First-principles data

compound; symmetry; method; result
Ga2GePo; #122; r²SCAN+rVV10; conventional cell volume (Z = 4) 439.8 Å³
2H-TaSe2; P63/mmc; r²SCAN+D3(BJ); cell volume V (6 atoms) 133.7 Å³
bct Sn; I4/mmm; r²SCAN+SOC; "unit cell volume 54.44 Å³; number of atoms in the cell 2; volume per atom 27.22 Å³"
CsIO3; #160; rev-vdW-DF2; unit cell volume (hexagonal axes, 15 atoms) 300.6 Å³
SrLa2Al2; Cmmm; GGA-PBEsol; cell volume V (Z = 2) 329.8 Å³
PbRb2Te2; #72; r²SCAN; conventional cell volume (Z = 4) 944.5 Å³
Ag3Lu3Se8Sn2; #166; r²SCAN+rVV10; "cell volume (hexagonal axes, Z = 3) 1148 Å³; volume per atom 23.91 Å³"
C4Hf3W; #65; r²SCAN; "volume of the unit cell 189.0 Å³; number of atoms in the cell 16"
NbNi2; P63/mmc; GGA-PBEsol; "volume of the conventional unit cell 149.7 Å³; number of atoms in the cell 12"
WFe2ScN; P4/mmm; TM; "cell volume V 63.25 Å³; number of atoms in the cell 5"
CoAuSi2; Pmn21; GGA-PBE; "volume of the conventional unit cell 114.4 Å³; number of formula units Z 2"
D022 Ni3V; -; r²SCANh; unit-cell volume (8 atoms) 85.76 Å³
CdF6He2Sn; #225; SevenNet-l3i5 (machine-learned potential); "cell volume 618.2 Å³; number of atoms in the cell 40"
Rb4BrCl3; Pm-3m; GGA-PBEsol; "cell volume V 291.3 Å³; number of atoms in the cell 8"
Cr3Ir; Pm-3n; r²SCAN+rVV10; "unit cell volume 97.16 Å³; number of formula units Z 2; volume per atom 12.14 Å³"
AlN2Zr3; #194; r²SCAN; "cell volume V 178.7 Å³; number of formula units Z 2"
MgO; #160; GGA-PBEsol; "unit cell volume (hexagonal axes, 30 atoms) 357.5 Å³; volume per atom 11.92 Å³"
ordered PbZr0.5Ti0.5O3; #25; GGA-PBEsol; cell volume V (10 atoms) 135.8 Å³
NV; #225; PET-MAD-S 1.6 (machine-learned potential); "volume of the conventional unit cell 69.18 Å³; number of formula units Z 4; volume per atom 8.648 Å³"
Au2CdGeS3Te; #8; MACE-MPA-0 (machine-learned potential); "unit cell volume 429.4 Å³; number of atoms in the cell 16; volume per atom 26.84 Å³"
kotulskite (PdTe); -; DFT-LDA; "unit-cell volume 81.67 Å³; number of atoms in the cell 4; volume per atom 20.42 Å³"
CdTe; -; PBE+D3(BJ)+SOC; cell volume (Z = 4) 277.9 Å³
L12 Ag3Mg; #221; EAM (force field); "cell volume V 72.69 Å³; number of formula units Z 1"
NiZn3; #139; r²SCAN+rVV10; "volume of the unit cell 99.23 Å³; number of atoms in the cell 8"